Computed values

Within r²SCAN, BaHI (barium hydride iodide) in P4/nmm, no. 129 is found to have a volumetric mass density of 5.01 g/cc, an energy above the convex hull of competing phases of -45 meV atom⁻¹ and a cohesive energy (E_coh) of 3.32 eV/atom. In the lab, it shows a density of 4.8 g/cm³ (PbClF type, 298 K).